Calculated properties

Compound; Space group; Theory; Result
Ga(SO4)(OH); C2/c; DFT (r2SCAN); "gap slope with pressure 88.3 meV/GPa; computed gap slope with log volume -7.28 eV; computed least direct gap slope with log volume -7.28 eV; hydrostatic bulk modulus 82.4 GPa"
stannite Cu2ZnGeTe4; -; r²SCAN+rVV10; magnetic moment 0.00 μB/atom
TaRuSb(110)/tetragonal ZrO2(100) interface; -; r²SCAN+rVV10 with HSE06 band edges; "valence offset (film less substrate) 3.74 eV; conduction offset (film less substrate) -0.71 eV"
Hg2Pb3S4Se; I-4m2; sX-LDA; computed smallest direct gap 1.099 eV
YCuAuGe2; I-4m2; DFT (r2SCAN); volume 18.2 Å³/atom
Sc3Pd12In; P4/mmm; DFT (r2SCAN); "nearest neighbours (Sc–Pd) 2.80 Å; nearest neighbours (Pd–In) 2.81 Å; nearest neighbours (Pd–Pd) 2.81 Å"
Pd2RhS2; Ibam; DFT (r2SCAN); "reflectance (450 nm) 53 %; reflectance (550 nm) 56 %; reflectance (633 nm) 55 %; reflectance (650 nm) 55 %"
BaTaAg; P-4m2; DFT (r2SCAN); volume 30.1 Å³/atom